Calculated properties

Crystal, Space group, observed, Method, Remark, Result
Al3MnGe, Pmm2, -, r2SCAN meta-GGA, -, mass density 4.30 g cm⁻³; formation energy with respect to competing phases 30 meV atom⁻¹; energy of cohesion 3.72 eV per atom; D(EF) 0.33 per eV per atom
FeEu2H6, Fm-3m, -, r2SCAN meta-GGA, -, mass density 6.34 g cm⁻³; formation energy with respect to competing phases -118 meV atom⁻¹; energy of cohesion 3.14 eV per atom
V2Si2O7, Fd-3m, -, r2SCAN meta-GGA, -, mass density 4.74 g cm⁻³; formation energy with respect to competing phases 87 meV atom⁻¹; energy of cohesion 6.27 eV per atom
"non-crystalline germanium-tellurium-sulfur (31 at.% Ge, 31 at.% Te and 38 at.% S)", -, -, r2SCAN+rVV10, a learned potential made the glass, ρ 4.093 g cm⁻³; tensile modulus 21.573 GPa; mean coordination number (MCN) 2.613; mean bond length 2.415 angstrom; ΔE_form -0.133 eV per atom
"non-crystalline germanium-selenium-sulfur (28 at.% Ge, 37 at.% Se and 35 at.% S)", -, -, r2SCAN+rVV10, a learned potential made the glass, ρ 3.385 g cm⁻³; tensile modulus 13.604 GPa; mean coordination number (MCN) 2.557; mean bond length 2.297 angstrom; ΔE_form -0.201 eV per atom
VTi6GaO16, Pm, -, r2SCAN+rVV10, -, mass density 4.47 g cm⁻³; energy of cohesion 6.56 eV per atom
rhombohedral KNbO3, R3m, KNbO3 (perovskite type): density = 4.62 g/cm³ (X-ray cell volume), r2SCAN meta-GGA, -, mass density 4.59 g cm⁻³; formation energy with respect to competing phases -65 meV atom⁻¹; energy of cohesion 5.94 eV per atom
Nb2ScC3, P-3m1, -, r2SCAN meta-GGA, -, mass density 6.37 g cm⁻³; formation energy with respect to competing phases 7 meV atom⁻¹; energy of cohesion 7.35 eV per atom; D(EF) 0.27 per eV per atom
ErAgRb2Cl6, Fm-3m, -, r2SCAN+rVV10, -, mass density 3.78 g cm⁻³; formation energy with respect to competing phases 11 meV atom⁻¹
Mn2V13, P-1, -, r2SCAN meta-GGA, -, mass density 6.65 g cm⁻³
Sc2SeS2, Immm, -, r2SCAN meta-GGA, -, mass density 3.39 g cm⁻³; formation energy with respect to competing phases 13 meV atom⁻¹; energy of cohesion 5.41 eV per atom
amorphous Fe71B22C7, -, -, r2SCAN meta-GGA, a learned potential made the glass, ρ 7.165 g cm⁻³; mean coordination number (MCN) 11.705; mean bond length 2.415 angstrom; ΔE_form 0.070 eV per atom